DFT results

compound & symmetry & functional & result \\
\hline
NiAuBi₃ & P2₁/m & r2SCAN+rVV10 & nearest neighbours (Ni–Ni) 2.58 Å; nearest neighbours (Ni–Bi) 2.72 Å; nearest neighbours (Au–Bi) 2.91 Å \\
K₃Ta₂BS₁₁ & Cc & r2SCAN+rVV10 & nearest neighbours (B–S) 1.81 Å; nearest neighbours (S–S) 2.07 Å; nearest neighbours (Ta–S) 2.21 Å; nearest neighbours (K–S) 3.16 Å \\
HfNbRu₂ & P4/mmm & r2SCAN & nearest neighbours (Nb–Ru) 2.76 Å; nearest neighbours (Hf–Ru) 2.77 Å \\
SrMgZn₂Ga₂ & P-3m1 & r2SCAN & nearest neighbours (Zn–Ga) 2.53 Å; nearest neighbours (Mg–Zn) 2.90 Å; nearest neighbours (Sr–Ga) 3.33 Å \\
hematophanite-type Pb₄Fe₃O₈Br & - & r2SCAN+U & nearest neighbours (Fe–O) 1.86 Å; nearest neighbours (Pb–O) 2.41 Å; nearest neighbours (Pb–Br) 3.44 Å \\
K₂LiGeCl₅ & Cmc2₁ & r2SCAN+rVV10 & nearest neighbours (Ge–Cl) 2.32 Å; nearest neighbours (Li–Cl) 2.36 Å; nearest neighbours (K–Cl) 3.03 Å \\
MnTi4Se8 & R-3m & r2SCAN & nearest neighbours (Ti–Se) 2.56 Å; nearest neighbours (Mn–Se) 2.66 Å \\
MgRh2Ge & P4/mmm & r2SCAN & nearest neighbours (Mg–Rh) 2.63 Å; nearest neighbours (Rh–Ge) 2.63 Å \\
ScPd₄Ga₃ & R-3m & r2SCAN & nearest neighbours (Pd–Ga) 2.49 Å; nearest neighbours (Sc–Pd) 2.79 Å \\
WMo3Te4Se4 & P3m1 & r2SCAN+rVV10 & nearest neighbours (Mo–Se) 2.55 Å; nearest neighbours (W–Se) 2.56 Å; nearest neighbours (Mo–Te) 2.70 Å \\
CsAgScTe₃ & P2₁/m & r2SCAN+rVV10 & nearest neighbours (Ag–Te) 2.77 Å; nearest neighbours (Sc–Te) 2.91 Å; nearest neighbours (Cs–Te) 3.77 Å \\
AuTe2I & Pmma & r2SCAN+rVV10 & nearest neighbours (Au–Te) 2.70 Å; nearest neighbours (Au–I) 3.37 Å \\